Simulation summary

tetragonal Hf₂PdSb₃ (space group P4̄m2) by r²SCAN → C11 151 GPa, C12 104 GPa, C13 76.9 GPa, C33 176 GPa, C44 26.5 GPa, C66 93.9 GPa
tetragonal YCu₂GaGe (space group P4/nmm) by r²SCAN → C11 199 GPa, C12 43.7 GPa, C13 85.1 GPa, C33 167 GPa, C44 64.2 GPa, C66 53.0 GPa
La4Al13 (space group C2/m) by r²SCAN → C46 -8.0 GPa
monoclinic Ba₃Al₂Si₄ (space group C2/m) by r²SCAN → C11 101 GPa, C12 27.9 GPa, C13 24.2 GPa, C22 113 GPa, C23 31.3 GPa, C33 115 GPa
orthorhombic Y₆Au₅Ga (space group Immm) by r²SCAN → C11 138 GPa, C12 70.0 GPa, C13 62.0 GPa, C22 131 GPa, C23 69.3 GPa, C33 139 GPa
triclinic C₃H₆LiO₇P (space group P1̄) by r²SCAN+rVV10 → C24 -3.7 GPa, C25 -3.0 GPa, C26 -1.5 GPa, C34 -3.2 GPa, C35 1.8 GPa, C36 -1.1 GPa
Y6GeTe3S2 (space group C2/m) by r²SCAN+rVV10 → C46 23.7 GPa
monoclinic C₁₈H₂₀N₆O₁₀ (space group C2) by r²SCAN+rVV10 → C46 0.1 GPa